Simulation summary

With PET-MAD-S 1.6 (machine-learned potential), we obtain for Al$_{4}$ZrC$_{4}$ (space group P$\bar{3}$m1, No. 164) a unit cell volume of 213.3 Å³, a number of formula units Z of 2 and a volume per atom of 11.85 Å³.

Calculations on Pb$_{4}$STe$_{3}$ (space group C2/m, No. 12) with DFT (r2SCAN) yield a volume of the unit cell of 522.3 Å³ and a number of atoms in the cell of 16.

Calculations on rutile MoO$_{2}$ with DFT (PBEsol) yield a volume of the unit cell of 67.29 Å³ and a number of formula units Z of 2.

Calculations on Mg$_{2}$ZnBN$_{3}$ (space group P6$_{3}$/mmc, No. 194) with hybrid DFT (HSE06) yield a unit-cell volume of 170.0 Å³ and a number of atoms in the cell of 14.

Calculations on CdI2-type PtSe$_{2}$ with PBE+D3(BJ) yield a conventional cell volume (Z = 1) of 59.32 Å³.

Calculations on MgScPtSi (space group P6$_{3}$mc, No. 186) with DFT (PBEsol) yield a volume of the conventional unit cell (Z = 2) of 138.4 Å³.

With DFT (r2SCAN), we obtain for rhombohedral H4PbPCl3 (space group No. 146) a unit cell volume (hexagonal axes) of 539.9 Å³ and a number of atoms in the cell of 27.

Calculations on B$_{2}$NP (space group P$\bar{4}$m2, No. 115) with GFN1-xTB (tight binding) yield a cell volume (4 atoms) of 35.47 Å³ and a volume per atom of 8.867 Å³.